Br5ClRb2Zr [I4mm] was studied in hybrid DFT (HSE06), where its volume of the unit cell equals 636.2 Å³ and its number of atoms in the cell equals 18.

RhIr2Al3 [P4/mmm] was studied in PET-OMat-S (machine-learned potential), where its unit cell volume (Z = 1) equals 81.76 Å³ and its volume per atom equals 13.63 Å³.